* Fe4ZnCu3O12 (Im-3, cubic): r2SCAN+U ΔHf -1.2 eV atom⁻¹
* Zr4CoPt (I422): PET-OMat-S (machine-learned potential) ΔHf -0.5 eV atom⁻¹
* Ga3InZn4La2 (P-4m2, tetragonal): r2SCAN ΔHf -0.6 eV atom⁻¹
* LiSrSb (Pnma): r2SCAN ΔHf -1.1 eV atom⁻¹
* Ti3Ag3S8 (R-3m, rhombohedral): r2SCAN ΔHf -1.0 eV atom⁻¹
* Nb3SeCl7 (P3m1, trigonal): r2SCAN+rVV10 ΔHf -1.6 eV atom⁻¹
* gold dioxide (Pnma, orthorhombic): r2SCAN+rVV10 ΔHf 0.1 eV atom⁻¹
* Pb2Ag2ScCa (P-3m1, trigonal): r2SCAN ΔHf -0.4 eV atom⁻¹
* CaSrO2 (P-3m1, trigonal): MACE-MPA-0 (machine-learned potential) ΔHf -2.9 eV atom⁻¹
* GaZnAu2Sc4 (R-3m, rhombohedral): r2SCAN ΔHf -0.7 eV atom⁻¹
* WNiYNaO6 (P2_1, monoclinic): r2SCAN+U ΔHf -2.5 eV atom⁻¹
* Sn3HgCs2Se8 (P2_12_12_1, orthorhombic): r2SCAN+rVV10, corrected for spin-orbit coupling ΔHf -0.7 eV atom⁻¹
* Sn2BaSb2 (R-3m, rhombohedral): r2SCAN+rVV10 ΔHf -0.5 eV atom⁻¹
* Li2TaNbO4 (P-6m2): r2SCAN ΔHf -2.6 eV atom⁻¹
* Bi6Te7S (Cm): r2SCAN+D3(BJ) ΔHf -0.2 eV atom⁻¹
* OsRb2Br4F2 (C2/m, monoclinic): r2SCAN+rVV10 ΔHf -1.6 eV atom⁻¹
* GaSrGe (Imm2, orthorhombic): r2SCAN ΔHf -0.6 eV atom⁻¹
* PbCeI6 (C2/c): r2SCAN+rVV10 ΔHf -1.1 eV atom⁻¹
* YCuSn (F-43m): r2SCAN ΔHf -0.7 eV atom⁻¹
* SrBaO4 (P-1, triclinic), superlattice, 2/2 stacking: r2SCAN ΔHf -2.1 eV atom⁻¹
* VAg3Cu2 (P4/mmm): r2SCAN (remark: not the ground state; doubtful) ΔHf 0.2 eV atom⁻¹
* SrCaCoMoO6 (I-4): PBEsol ΔHf -2.3 eV atom⁻¹
* Pb5Se4Te (R-3m): PET-MAD-S 1.6 (machine-learned potential) ΔHf -0.6 eV atom⁻¹
* CrMo3Li4Si4B4P16 (R3m, rhombohedral): HSE06 ΔHf -0.4 eV atom⁻¹